Calculated properties

Mg4HfAl3B4 (magnesium hafnium aluminum boride) (space group P3m1) / r2SCAN / width of the hyperbolic range of photon energy 0.00 eV / chroma C* 4 / lightness L* 93 / redness a* -1 / yellowness b* 4 / least plasma energy over polarisations 3.94 eV